We ran r2SCAN on ThRh2 [P6_3/mmc, no. 194] and found that its wavelength (dip in reflectance) is 520 nm and its reflectance (dip in reflectance) is 52 %.
When MgAg2Au9 [P4/mmm] is calculated with r2SCAN, the wavelength (dip in reflectance) is 440 nm and the reflectance (dip in reflectance) is 44 %.
When NiBi3 [Im-3, no. 204] is calculated with r2SCAN+rVV10, the wavelength (dip in reflectance) is 410 nm and the reflectance (dip in reflectance) is 55 %.
When MgZrAgIn [Pmmm, no. 47] is calculated with r2SCAN, the wavelength (dip in reflectance) is 450 nm and the reflectance (dip in reflectance) is 37 %.